Task: estimate the r²SCAN+rVV10 result for Ag(001) on top of IrO2(101).
Answer: work of interfacial separation per unit area 1.57 J m⁻², work of adhesion (capped at twice the metal surface energy) 1.57 J m⁻², contact angle (CA) 78 ° and equilibrium interface separation d_eq 1.82 Å